r²SCAN gives SmHO (F-43m, cubic) a bulk modulus of 127 GPa.

r²SCAN+rVV10 gives Ba4AsO (Cm, monoclinic) a bulk modulus of 14 GPa.

r²SCAN gives NdMnSi (P4/nmm, tetragonal) a bulk modulus of 75 GPa.

r²SCAN gives InPO4·2H2O (P2_1/c, monoclinic) a bulk modulus of 57 GPa.

r²SCAN predicts that Zr5IrZn4 (P4/mmm, tetragonal) has a bulk modulus of 127 GPa.

r²SCAN+rVV10 gives La4SnSe3 (I4/mmm, tetragonal) a bulk modulus of 66 GPa.

r²SCAN+rVV10 predicts that C4H2O4N2 (P2_1/c, monoclinic) has a bulk modulus of 25 GPa.

r²SCAN predicts that Ni2Pd3 (P-3m1, trigonal) has a bulk modulus of 182 GPa.

r²SCAN predicts that PrPt4Ga (P-6m2, hexagonal) has a bulk modulus of 177 GPa.

rVV10 predicts that TaRe2S5Se (P3m1) has a bulk modulus of 50 GPa.

PET-OMat-S (machine-learned potential) gives V2IrRh (Cmmm, orthorhombic) (SL with (m, n) = (1, 1)) a bulk modulus of 235 GPa.

SCAN predicts that CdSiP2 chalcopyrite has a bulk modulus of 85 GPa. Experiment gives it a bulk modulus of 97 GPa (chalcopyrite).

r²SCAN gives Th2CuAl2Si3 (P3m1) a bulk modulus of 105 GPa.

PBEsol predicts that TaZrCrMo3 (R3m, rhombohedral) has a bulk modulus of 225 GPa.

PBEsol predicts that NiTa3Nb2Ru6 (P4mm, tetragonal) has a bulk modulus of 253 GPa.

SevenNet-l3i5 (machine-learned potential) predicts that MgYCu2 (Fm-3m, cubic) has a bulk modulus of 72 GPa.